DFT results

crystal	space group	case	method	remark	result
Hf₃SiC₂	P6₃/mmc	-	r²SCAN, from the Fermi surface	-	mean plasma frequency 4.95 eV
Ba₂ScIrO₆	Fm3̄m	at 300 K	DFT (r2SCAN)	-	cubic forces at classical thermal displacements percent of harmonic 14; four phonon percent of heat carrying phonons scattering 6; tunnelling percent of conductivity 3
In₃Ga₃P₄Sb₂	P3m1	+3% shear strain between [11-20] and [1-100]	DFT (PBEsol)	-	lowest optical phonon at the zone centre (negative if imaginary) 25.06 cm⁻¹
Ba₄AgTi₃O₁₂	Im3̄m	-	DFT (r2SCAN)	-	states at the Fermi level 0.17 per eV per atom
Pd8AuSb2	Cm	-	DFT (r2SCAN)	-	states at Fermi level with spin-orbit coupling 0.45 per eV per atom
Co3Ru	P63/mmc	-	DFT (r2SCAN)	-	interband ε2 (3 eV) 21; interband ε2 (5 eV) 6.3
ordered Mg₀.₅Zn₀.₅Se(010) surface	Pmc2₁	outermost layer ZnSe, subsurface MgSe, from the bulk band edges	r²SCAN+rVV10	-	surface electron affinity 4.04 eV
Mg₃Zn₃S₂Te₂Se₂	Cm	-	PET-MAD-S 1.6 (machine-learned potential)	-	formation energy -1.05 eV/atom
Rb₃K₂IrO₆	C2/m	-	DFT (r2SCAN)	-	field gradient Vzz (K) 4.17 ×10²¹ V/m²; field gradient's asymmetry (K) 0.12; quadrupole coupling size (K) 6.08 MHz; highest NQR line (K) 3.05 MHz
Co₂TiSi₂	I4/mmm	-	DFT (r2SCAN)	-	phonon-limited resistivity at 300 K 16.4 μΩ cm
Zr₁₀MoBi₅	I422	-	DFT (r2SCAN)	metallic, and in good metals electrons carry most of the heat	bulk over shear modulus 2.15; longitudinal sound speed 4.35 km/s; transverse sound speed 2.33 km/s; mean sound speed 2.60 km/s; Debye temperature 272 K; minimum lattice thermal conductivity 0.62 W/(m K)
6H-perovskite Ba₃CeRu₂O₉	-	-	DFT (r2SCAN)	-	nearest neighbours (Ru–O) 1.97 Å; nearest neighbours (Ce–O) 2.22 Å; nearest neighbours (Ba–O) 2.84 Å